First-principles data

TaRuCo₂ (I4/mmm, No. 139), -1.6% biaxial strain in the (001) plane by PET-OMat-S (machine-learned potential) -> energy relative to the unstrained structure 8.613 meV per atom, ⟨σ∥⟩ (tension positive) -6.734 GPa
C14H12Cl6Si2 (P-1), +0.5% biaxial strain in the (001) plane by rVV10 -> energy relative to the unstrained structure -0.142 meV per atom, ⟨σ∥⟩ (tension positive) 0.072 GPa
H4FeO2Cl2 (C2/m), +3% uniaxial strain along [001], other dimensions held by GGA-PBEsol (remark: doubtful) -> energy relative to the unstrained structure 1.106 meV per atom
zircon-type lutetium orthovanadate, +1% uniaxial strain along [110], other dimensions held by r²SCAN -> energy relative to the unstrained structure 0.396 meV per atom, applied uniaxial stress (σ > 0 for tension) 1.803 GPa
W₃Si₂ (P4/mbm, No. 127), +1% biaxial strain in the (001) plane by PET-OMat-S (machine-learned potential) -> energy relative to the unstrained structure 1.808 meV per atom, ⟨σ∥⟩ (tension positive) 2.084 GPa
Li₄Cl₃Br (Pm-3m, No. 221), +2.4% biaxial strain in the (001) plane by PET-OMat-S (machine-learned potential) -> energy relative to the unstrained structure 2.968 meV per atom, ⟨σ∥⟩ (tension positive) 1.033 GPa
SnGeSSe₃ (P3m1, No. 156), +1.6% biaxial strain in the (0001) plane by BEEF-vdW -> energy relative to the unstrained structure 4.662 meV per atom, ⟨σ∥⟩ (tension positive) 1.681 GPa
zirconium triselenide (P2₁/m, No. 11), +1% uniaxial strain along [010] by GFN1-xTB (tight binding) -> energy relative to the unstrained structure 0.582 meV per atom, applied uniaxial stress (σ > 0 for tension) 0.906 GPa
CsInBiH (P3m1), -2% biaxial strain in the (0001) plane by BLYP -> energy relative to the unstrained structure 4.184 meV per atom, ⟨σ∥⟩ (tension positive) -0.901 GPa
GaAl₂As₃ (P3m1, No. 156), +2% biaxial strain in the (10-10) plane, other dimensions held by PET-MAD-S 1.6 (machine-learned potential) -> energy relative to the unstrained structure 9.167 meV per atom, ⟨σ∥⟩ (tension positive) 3.050 GPa
W₂SnS₃Se₃ (Cm, No. 8), -0.8% biaxial strain in the (001) plane by r²SCAN+D3(BJ) -> energy relative to the unstrained structure 1.726 meV per atom, ⟨σ∥⟩ (tension positive) -1.664 GPa
Fe7Ni3 (C2/m), +2% uniaxial strain along [001], other dimensions held by EAM (force field) -> energy relative to the unstrained structure 4.637 meV per atom, applied uniaxial stress (σ > 0 for tension) 6.223 GPa
Ir₆LiAl₅ (Cmmm, No. 65), +1% uniaxial strain along [001] by GGA-PBEsol (remark: doubtful) -> energy relative to the unstrained structure 1.258 meV per atom
Sn₇C (P-43m, No. 215), +1.5% shear strain between [001] and [110] by PET-MAD-S 1.6 (machine-learned potential) -> energy relative to the unstrained structure 0.598 meV per atom, σ_shear 0.419 GPa